Calculated properties

monoclinic ordered Ge0.125Si0.875 in Pm / GFN1-xTB (tight binding) / unit cell volume (8 atoms): 178.4 Å³ / volume per atom: 22.30 Å³
tetragonal Ir6WZr in P4/mmm / r²SCAN / cell volume V (Z = 1): 119.7 Å³
monoclinic PtRhTe4 in P2/m / r²SCAN+rVV10 / unit cell volume: 146.9 Å³ / number of atoms in the cell: 6
monoclinic IrV in C2/m / HSE12s / unit cell volume (4 atoms): 53.34 Å³ / volume per atom: 13.34 Å³
orthorhombic ytterbium(III) phosphate in Cmcm / r²SCAN / cell volume V (24 atoms): 312.2 Å³
monoclinic ordered Ga0.4Al0.6P in C2 / LDA / unit cell volume: 397.9 Å³ / number of atoms in the cell: 20
monoclinic MnO5Sr3 in C2/c / r²SCAN+U / volume of the conventional unit cell: 1520 Å³ / number of atoms in the cell: 108
FH4N-I / PET-MAD-S 1.6 (machine-learned potential) / cell volume V (Z = 2): 120.5 Å³